Task: estimate the r2SCAN result for LiBaCuAs<sub>2</sub> (lithium barium copper arsenide) in I-4m2.
Answer: field gradient Vzz (Li) 0.00 ×10²¹ V/m², field gradient Vzz (Ba) 3.28 ×10²¹ V/m², field gradient's asymmetry (Ba) 0.00, quadrupole coupling size (Ba) 18.7 MHz, highest NQR line (Ba) 9.34 MHz and field gradient Vzz (Cu) 0.48 ×10²¹ V/m²

Task: estimate the r2SCAN result for Co<sub>3</sub>MoN<sub>4</sub> (cobalt molybdenum nitride) in P-43m.
Answer: formation energy -0.1 eV/atom